First-principles data

Within DFT (r2SCAN), MnCu3Te2Se2 (Cmm2) is found to have a mean atomic volume of 23.3 Å^3/atom.